{"compound": "monoclinic Ba3AuAg3", "space_group": "C2/m", "method": "SevenNet-0 (machine-learned potential)", "conventional cell volume (28 atoms) [Å³]": 973.5}
{"compound": "monoclinic GeSSe", "space_group": "Cc", "method": "PET-MAD-S 1.6 (machine-learned potential)", "unit cell volume (Z = 4) [Å³]": 314.7, "volume per atom [Å³]": 26.23}
{"compound": "hexagonal Ta2MnAl3", "space_group": "P63/mmc", "method": "r2SCAN+rVV10", "unit cell volume (12 atoms) [Å³]": 181.4}
{"compound": "Hf2ZrV2O10", "space_group": "R3m", "method": "DFT (PBEsol)", "volume of the conventional unit cell (hexagonal axes, 45 atoms) [Å³]": 443.6}
{"compound": "SnPbSi6", "space_group": "P-42m", "method": "DFT-LDA", "cell volume V [Å³]": 185.2, "number of formula units Z": 1}
{"compound": "cubic RhAsSe", "space_group": "P213", "method": "DFT (PBEsol)", "volume of the unit cell (Z = 4) [Å³]": 207.5}
{"compound": "cubic CsPbF3", "space_group": "Pm-3m", "method": "rev-vdW-DF2", "volume of the conventional unit cell (5 atoms) [Å³]": 114.2}
{"compound": "monoclinic Ti2V2Si2C", "space_group": "Cm", "method": "r2SCAN meta-GGA", "unit cell volume [Å³]": 185.9, "number of atoms in the cell": 14}
{"compound": "RaBa3SrO(O2)4", "space_group": "P4/nmm", "method": "r2SCAN meta-GGA", "volume of the unit cell (28 atoms) [Å³]": 478.2}
{"compound": "orthorhombic TaOsGe", "space_group": "Pnma", "method": "r2SCAN meta-GGA", "volume of the conventional unit cell (Z = 4) [Å³]": 185.9}
{"compound": "trigonal CsTlGeF6", "space_group": "P312", "method": "r2SCAN meta-GGA", "unit cell volume (Z = 1) [Å³]": 195.5}
{"compound": "monoclinic Cu2CdGeSTe3", "space_group": "Cm", "method": "DFT-LDA", "cell volume [Å³]": 400.3, "number of atoms in the cell": 16, "volume per atom [Å³]": 25.02}
{"compound": "trigonal K6Li8Sb3", "space_group": "P-3m1", "method": "r2SCAN meta-GGA", "conventional cell volume (17 atoms) [Å³]": 626.3, "volume per atom [Å³]": 36.84}
{"compound": "AgSbSe", "space_group": "P21/c", "method": "r2SCAN+rVV10", "unit cell volume (Z = 4) [Å³]": 297.8, "volume per atom [Å³]": 24.82}
{"compound": "Ga5As4Sb", "space_group": "R3m", "method": "DFT (PBEsol)", "unit cell volume (hexagonal axes) [Å³]": 733.4, "number of atoms in the cell": 30}
{"compound": "trigonal CaMg2Bi2", "space_group": "P-3m1", "method": "SevenNet-l3i5 (machine-learned potential)", "cell volume V [Å³]": 154.1, "number of atoms in the cell": 5}